crystal	space group	theory	remark	result
K7Li8Sb3	P-3m1	DFT (r2SCAN)	-	conventional cell volume (18 atoms) 699.3 Å³
GeSe<sub>4</sub>Te	Cmcm, orthorhombic	r2SCAN+rVV10	-	volume of the conventional unit cell (Z = 4) 644.2 Å³
GeMgSb<sub>2</sub>	I-42d, tetragonal	DFT (PBEsol)	-	volume of the conventional unit cell 497.6 Å³; number of atoms in the cell 16; volume per atom 31.10 Å³
InPdZr	P6<sub>3</sub>/mmc, hexagonal	DFT (r2SCAN)	-	unit cell volume 113.8 Å³; number of atoms in the cell 6
FeP	I4<sub>1</sub>md, tetragonal	CHGNet 0.3.0 (machine-learned potential)	-	unit cell volume (Z = 4) 90.96 Å³
As<sub>3</sub>CuO<sub>12</sub>Sr<sub>4</sub>	I-42d, tetragonal	DFT (r2SCAN)	-	unit-cell volume 1239 Å³; number of atoms in the cell 80
Ag<sub>3</sub>CuNi<sub>2</sub>Sn<sub>2</sub>	P-4m2, tetragonal	SevenNet-l3i5 (machine-learned potential)	doubtful: it relaxed to a cell whose proportions differ from the given one's by over 8%	volume of the conventional unit cell (8 atoms) 130.0 Å³
Sr2PbO4-type GeMn<sub>2</sub>O<sub>4</sub>	-	rigid-ion Morse (force field)	not the ground state	unit-cell volume 148.0 Å³; number of atoms in the cell 14
Li2SiS3	Imm2	DFT (r2SCAN)	-	unit cell volume 231.1 Å³; number of atoms in the cell 12
Br<sub>3</sub>Cl<sub>2</sub>In<sub>3</sub>Tl<sub>2</sub>	Cm, monoclinic	DFT (PBEsol)	-	unit cell volume 663.3 Å³; number of atoms in the cell 20
Co2PtNiSi4	Pm	DFT (PBEsol)	-	unit cell volume 99.13 Å³; number of atoms in the cell 8; volume per atom 12.39 Å³
Ag<sub>3</sub>NiPt<sub>2</sub>	C2/m, monoclinic	PET-OMat-S (machine-learned potential)	-	unit cell volume (12 atoms) 187.8 Å³
BeCd<sub>2</sub>O<sub>3</sub>	Cmc2<sub>1</sub>, orthorhombic	DFT (r2SCAN)	-	conventional cell volume (Z = 4) 289.2 Å³
Mg4ZnO5	Immm	DFT (r2SCAN)	-	unit cell volume 186.9 Å³; number of formula units Z 2
GeO<sub>8</sub>Si<sub>2</sub>Sn	Amm2, orthorhombic	DFT (PBE)	-	unit-cell volume 462.5 Å³; number of formula units Z 4
MgMnO<sub>2</sub>	P4/mmm, tetragonal	DFT (PBEsol)	not the ground state	cell volume V (Z = 1) 40.47 Å³
AuCa<sub>2</sub>N	R3m, rhombohedral	DFT (PBEsol)	-	conventional cell volume (hexagonal axes) 233.7 Å³; number of formula units Z 3
LaMg<sub>2</sub>Pd<sub>2</sub>Si<sub>4</sub>Y	C222, orthorhombic	DFT (PBEsol)	-	cell volume (20 atoms) 362.9 Å³
rock-salt CHf	-	CHGNet 0.3.0 (machine-learned potential)	-	unit-cell volume 100.6 Å³; number of atoms in the cell 8
Te<sub>4</sub>Ti<sub>4</sub>V	I4/m, tetragonal	r2SCAN+rVV10	-	volume of the conventional unit cell 380.7 Å³; number of formula units Z 2; volume per atom 21.15 Å³
CaH<sub>8</sub>Mg<sub>3</sub>Ni<sub>2</sub>	C2/c, monoclinic	DFT (r2SCAN)	-	volume of the conventional unit cell 572.9 Å³; number of formula units Z 4
B<sub>4</sub>N<sub>3</sub>Sb	Pmm2, orthorhombic	DFT (PBEsol)	-	unit cell volume 67.34 Å³; number of atoms in the cell 8
AlGa<sub>3</sub>N<sub>2</sub>P<sub>2</sub>	Cmm2, orthorhombic	DFT (r2SCAN)	-	unit cell volume 244.6 Å³; number of formula units Z 2
NbMo2CoB3	Cmcm	DFT (r2SCAN)	-	unit cell volume (28 atoms) 294.0 Å³
AuPb<sub>3</sub>S<sub>5</sub>Sb	Cm, monoclinic	rev-vdW-DF2	-	cell volume V 514.0 Å³; number of formula units Z 2
ordered PbSi<sub>1.5</sub>Ge<sub>1.5</sub>C	R3m, rhombohedral	DFT (r2SCAN)	-	unit cell volume (hexagonal axes) 599.4 Å³; number of atoms in the cell 30
Ag<sub>3</sub>Rh	Pm-3m, cubic	PET-OMAD-S (machine-learned potential)	-	volume of the conventional unit cell (Z = 1) 63.19 Å³
C<sub>3</sub>K<sub>4</sub>O<sub>11</sub>U	C2/c, monoclinic	hybrid DFT (HSE06)	-	cell volume (Z = 4) 1180 Å³
ScY2AlO6	P-6m2	DFT (PBEsol)	-	cell volume (10 atoms) 125.0 Å³
AgLiLu<sub>2</sub>Te<sub>4</sub>	P2/m, monoclinic	DFT (PBEsol)	-	conventional cell volume (8 atoms) 211.4 Å³
S<sub>2</sub>ScSr	R-3m, rhombohedral	hybrid DFT (HSE06)	-	unit-cell volume (hexagonal axes) 258.4 Å³; number of atoms in the cell 12
N<sub>5</sub>TiZr<sub>4</sub>	I4/m, tetragonal	MACE-MPA-0 (machine-learned potential)	-	cell volume 235.7 Å³; number of formula units Z 2